At the DFT (r2SCAN) level, TiTaMo4 (F-43m) shows a volume of the unit cell (24 atoms) of 406.2 Å³.

According to DFT (PBEsol), orthorhombic Be1 Ge1 P4 Sn1 Zn1 (Aem2, No. 39) (remark: doubtful: it relaxed to a cell whose proportions differ from the given one's by over 8%) has a unit cell volume (Z = 4) of 631.8 Å³ and a volume per atom of 19.74 Å³.

At the DFT (PBEsol) level, monoclinic C1 Ge1 Si4 Sn2 (Cm, No. 8) shows a volume of the unit cell (16 atoms) of 330.4 Å³.

According to PET-MAD-S 1.6 (machine-learned potential), HfSi5C6 (P3m1) has a volume of the conventional unit cell (Z = 1) of 135.0 Å³ and a volume per atom of 11.25 Å³.

At the HSE03+SOC level, rhombohedral Ag3 Cu1 Hf1 Zn1 (R3m, No. 160) shows a cell volume (hexagonal axes, Z = 3) of 310.7 Å³.

According to DFT (PBE), hexagonal Si (P6_3/mmc, No. 194) has a unit-cell volume (4 atoms) of 57.65 Å³.

According to MACE-MPA-0+D3(BJ) (machine-learned potential), rhombohedral Al1 Bi1 La1 O6 Sc1 (R3, No. 146) has a volume of the unit cell (hexagonal axes, 30 atoms) of 366.9 Å³ and a volume per atom of 12.23 Å³.

According to vdW-DF3-opt1, monoclinic Rb2 Se4 Sn2 Sr1 (C2/m, No. 12) has a volume of the conventional unit cell (18 atoms) of 571.4 Å³.

According to DFT (r2SCAN), rhombohedral Mn1 O3 Ta1 (R-3, No. 148) has a conventional cell volume (hexagonal axes) of 347.7 Å³ and a number of atoms in the cell of 30.

According to r2SCAN+rVV10, triclinic Bi2 S5 Si1 (P-1, No. 2) has a cell volume V of 385.6 Å³, a number of atoms in the cell of 16 and a volume per atom of 24.10 Å³.

At the DFT (r2SCAN) level, In2Si2O7 (C2/m) shows a conventional cell volume of 263.8 Å³, a number of formula units Z of 2 and a volume per atom of 11.99 Å³.

At the DFT (PBEsol) level, LaCoSnN (P4/nmm) shows a unit-cell volume of 141.1 Å³ and a number of atoms in the cell of 8.

At the DFT (PBE) level, B1 MgS shows a unit cell volume (Z = 4) of 143.0 Å³.

At the DFT (r2SCAN) level, trigonal Al1 N6 W5 (P3m1, No. 156) shows a cell volume of 137.9 Å³ and a number of atoms in the cell of 12.

At the WC level, hexagonal Al6 Mn1 Sn2 (P-62m, No. 189) shows a unit cell volume (9 atoms) of 163.9 Å³.

According to r2SCAN+U, orthorhombic As2 F7 La3 Mn2 (Imm2, No. 44) has a volume of the conventional unit cell of 521.6 Å³ and a number of formula units Z of 2.

According to DFT (r2SCAN), orthorhombic Ge3 Mo1 Pt2 (Pmc2_1, No. 26) has a conventional cell volume of 191.2 Å³, a number of atoms in the cell of 12 and a volume per atom of 15.93 Å³.

According to SevenNet-l3i5 (machine-learned potential), TaCoGe (P4/nmm) has a volume of the conventional unit cell (6 atoms) of 86.67 Å³.

According to DFT (r2SCAN), rhombohedral F6 Fe1 In1 (R-3, No. 148) (remark: not the ground state; doubtful: two programs disagree under PBEsol) has a volume of the unit cell (hexagonal axes) of 326.3 Å³ and a number of formula units Z of 3.

According to EAM (force field), Ti5Mo3 (Pmm2) has a unit-cell volume (8 atoms) of 133.6 Å³.

According to PET-OMat-S (machine-learned potential), monoclinic Fe1 S1 Se1 (P2_1/c, No. 14) has a conventional cell volume of 180.9 Å³, a number of formula units Z of 4 and a volume per atom of 15.07 Å³.

At the LAK level, trigonal Ba1 Ge2 La1 Zn2 (P-3m1, No. 164) shows a conventional cell volume of 159.0 Å³ and a number of atoms in the cell of 6.

At the DFT (r2SCAN) level, cubic I2 Pb1 (Fm-3m, No. 225) shows a unit cell volume of 498.4 Å³ and a number of formula units Z of 4.

At the PBE+U level, orthorhombic Cr1 Li1 O4 Ti1 (Imma, No. 74) shows a conventional cell volume (28 atoms) of 298.8 Å³.

At the MACE-MPA-0+D3(BJ) (machine-learned potential) level, rhombohedral Mg1 O3 Zr1 (R-3c, No. 167) shows a cell volume (hexagonal axes, Z = 6) of 367.1 Å³.

According to DFT (PBE), orthorhombic Be1 Cs4 Eu1 Te4 (I222, No. 23) has a unit cell volume of 935.0 Å³ and a number of atoms in the cell of 20.

According to hybrid DFT (HSE06), tetragonal Mg1 Sn2 Y3 (P4/mmm, No. 123) has a volume of the unit cell (6 atoms) of 161.1 Å³.

According to DFT (PBE), Mg10GeBi (C2) has a volume of the unit cell (Z = 2) of 549.4 Å³ and a volume per atom of 22.89 Å³.

According to r2SCANh, triclinic Mg2 O24 S5 Sn2 Te1 (P1, No. 1) has a volume of the unit cell of 471.2 Å³ and a number of atoms in the cell of 34.

At the hybrid DFT (HSE06) level, K2NiF4-type Rb2ZnF4 (I4/mmm, No. 139) shows a conventional cell volume (Z = 2) of 239.5 Å³ and a volume per atom of 17.10 Å³.

According to r2SCAN+U, FeScO2 (R-3m) has a unit cell volume (hexagonal axes, Z = 3) of 156.2 Å³ and a volume per atom of 13.02 Å³.

At the LAK level, B2 YAg shows a unit cell volume (2 atoms) of 50.90 Å³.